When AgCu₂RuF₈ in P1̄, no. 2 is calculated with r²SCAN+U, the magnetic moment is 0.00 μB/formula unit.